Q: What does r2SCAN+D3(BJ) give for a two-dimensional crystal of Lu$_2$PbCl$_2$ (space group R-3m, rhombohedral) (3 layers)?
A: The cleavage energy E$_{cl}$ is 0.25 J m-2.

In the lab, unstrained MgGeO3 (phase not stated) shows a refractive index of 1.759 (at 589 nm, greatest principal value).
Task: estimate the DFT-PBEsol result for post-perovskite magnesium metagermanate (-2% biaxial strain in the (100) plane).
Answer: E$_{onset}$ (α = 10 μm⁻¹) 4.572 eV, reflectance at 589 nm 11.91 %, refractive index n (λ = 589 nm) 2.054, extinction coefficient at 589 nm 0.000, refractive index n (λ = 193 nm) 2.319 and extinction coefficient at 193 nm 0.329

Task: estimate the r2SCAN+rVV10 result for VCu3P2 (space group P42/mcm).
Answer: calculated density 6.13 g/cc, E$_{hull}$ (compound itself excluded from the hull) 113 meV/atom, cohesive energy of the solid 4.33 eV per atom and total DOS at the Fermi energy 0.29 per eV per atom

Q: What does strained cells' stresses (r2SCAN) give for ordered Hg$_{0.5}$Cd$_{0.5}$Te (space group I-42d, tetragonal) (temperature: 600, bands: hse06, carriers: holes, doping: 19)?
A: The longitudinal modulus used as AMSET input is 59 GPa.

Q: What does DFT-r2SCAN give for Ti$_4$CoCu$_8$Al$_3$ (space group P4/mmm, tetragonal) (remark: doubtful)?
A: The heat of formation is -0.15 eV per atom.

Q: What does r2SCAN+rVV10 give for CeGdGa$_2$I$_2$ (space group P3m1, trigonal)?
A: The calculated SOC-corrected band gap is 0.00 eV.

Task: estimate the DFT-r2SCAN result for Mg3MoN4 (space group Pmn21) (remark: signs depend on the cell's orientation).
Answer: linear electrooptic coefficient r13 (ionic term) -0.08 pm/V, linear electrooptic coefficient r51 (ionic term) -0.01 pm/V, linear electrooptic coefficient r42 (ionic term) 0.20 pm/V, linear electrooptic coefficient r23 (ionic term) 0.27 pm/V and linear electrooptic coefficient r33 (ionic term) -0.84 pm/V

Task: estimate the DFT-r2SCAN result for TaAgAl (space group P21/m).
Answer: color coordinate L* 78, a* -3, b* 4 and CIELAB chroma C* 5

Experimentally, Ir on GaN has a Schottky barrier for electrons of 0.69 eV.
Q: What does r2SCAN+rVV10 with HSE06 band edges give for the Ir(100) [Fm-3m]/GaN(11-20) [P6$_3$mc] interface (remark: this method failed a lab check: a barrier's change between two metals on one substrate)?
A: The n-type Schottky barrier height is 1.49 eV and the p-type Schottky barrier height is 1.71 eV.

Task: estimate the DFT-r2SCAN result for Fe$_3$W$_4$N$_8$ (space group C2/m, monoclinic).
Answer: calculated band gap 0.00 eV

Task: estimate the rev-vdW-DF2 result for Hg4SnPb3S4 (space group P3m1).
Answer: direction-averaged hole mass m$_h$ (harmonic mean) 0.650 m0 and mixing energy relative to HgSnS and HgPbS in the P3m1 structure -2.593 meV/atom

Task: estimate the DFT-PBEsol result for Sc$_6$Zn$_6$SnGe$_2$ (space group C2/m, monoclinic).
Answer: density of states within about 0.4 eV of the Fermi energy 0.701 states/eV per atom

Q: What does r2SCAN+rVV10 give for Y$_2$MgBi (space group P4/mmm, tetragonal)?
A: The plasma frequency ω$_p$ is 2.16 eV, the Fermi velocity v$_F$ (rms) is 5.73 ×10⁵ m/s, the resistivity–mean free path product (ρλ) is 63.5 ×10⁻¹⁶ Ω m², the minimum plasma frequency is 1.73 eV, the ω$_p$,max is 2.84 eV and the ρλ product along the best axis is 36.9 ×10⁻¹⁶ Ω m².

Task: estimate the r2SCAN shifted to the HSE06 gap result for CdPaPuO6 (space group P42nm).
Answer: ordinary index n$_o$ at 589 nm (E ⊥ c) 2.17 and refractive index for 589 nm light polarised parallel to the c-axis 2.25

Task: estimate the r2SCAN+D3(BJ) result for C$_{23}$H$_{12}$F$_3$NO$_6$S$_4$ (space group P-1, triclinic) (at 2 GPa).
Answer: electron band mass 4.37 m0

Task: estimate the DFT-r2SCAN result for SrAu5Ga2 (space group Immm).
Answer: Sr 4d partial density of states at the Fermi level per eV per Sr atom 0.45, Au 5d partial density of states at the Fermi level per eV per Au atom 0.092, Ga 4s partial density of states at the Fermi level per eV per Ga atom 0.098 and Ga 4p partial density of states at the Fermi level per eV per Ga atom 0.52

Q: What does DFT-r2SCAN give for AuRhS$_2$ (space group R-3m, rhombohedral)?
A: The rigidity modulus is 36.6 GPa, the Young's modulus is 99.3 GPa, the Poisson's ratio is 0.36, the calculated density is 7.96 g/cc, the bulk modulus −V(∂P/∂V) is 107 GPa and the A$_U$ is 1.9.

Task: estimate the HSE06+SOC result for electrons in La3Au3Sb4 (space group I-43d).
Answer: highest power factor normalised by the relaxation time at 300 K 10 ×10¹⁰ W/(m K² s), highest power factor normalised by the relaxation time at 600 K 29 ×10¹⁰ W/(m K² s) and highest power factor normalised by the relaxation time at 900 K 44 ×10¹⁰ W/(m K² s)

Experimentally, NbB2 (P6/mmm) has a Young's modulus of 630 GPa.
Task: estimate the DFT-HSE06 result for AlB2-type NbB2 (space group P6/mmm).
Answer: density of states within about 0.2 eV of the Fermi energy 0.289 states/eV per atom, average v$_F$ 9.655 10⁵ m/s, shear modulus (VRH average) 218.8 GPa, Hill Young's modulus E$_H$ 531.2 GPa, single-crystal elastic constant C11 629.5 GPa and single-crystal elastic constant C12 122.7 GPa

Q: What does DFT-r2SCAN give for Li$_3$Ce$_2$ZrSe$_6$ (space group C2/m, monoclinic)?
A: The main component V$_{zz}$ of the EFG tensor at Zr is 5.03 ×10²¹ V/m², the asymmetry parameter of the electric field gradient at Zr is 0.53, the magnitude of C$_Q$(Zr) is 21.4 MHz and the highest-frequency Zr NQR line is 6.12 MHz.

Task: estimate the DFT-r2SCAN result for RuRh (space group P-6m2).
Answer: interband ε$_2$ at 0.5 eV 120, interband ε$_2$ at 0.75 eV 131, interband ε$_2$ at 1 eV 72, interband ε$_2$ at 1.25 eV 58, interband ε$_2$ at 1.5 eV 55 and interband ε$_2$ at 2 eV 48

Q: What does r2SCAN with HSE06 band edges give for the $\mathrm{Ti_{Tm}}$ defect in thulium titanate (Tm$_2$Ti$_2$O$_7$) (space group Fd-3m, cubic) (remark: further charges may be stable)?
A: The number of unpaired electrons outside 4f shells in charge state +1 is 0.00, the number of unpaired electrons outside 4f shells in charge state 0 is 1 and the number of unpaired electrons outside 4f shells in charge state -3 is 0.00.

Task: estimate the r2SCAN+rVV10 result for C$_{18}$H$_{16}$Cl$_4$N$_2$O$_2$ (space group P-1, triclinic).
Answer: m$_e$* (DOS) 1.5 m0, CB effective density of states at 300 K 4.7e+19 cm⁻³, E$_{CB2}$ − E$_{CB1}$ 1.54 eV, valence-band hole effective mass 2.6 m0, density-of-states mass m$_d$* for holes 6.2 m0 and N$_v$ at 300 K 3.9e+20 cm⁻³

Q: What does DFT-r2SCAN give for Cu3Au3Zn8 (space group P-1)?
A: The worst-axis ρ$_{0λ}$ is 15.6 ×10⁻¹⁶ Ω m².